MgNbVO2F8 (Cm, monoclinic) / PET-OMat-S+D3(BJ) (machine-learned potential) / softest optical mode frequency at q = 0 (negative if unstable): 51.40 cm^-1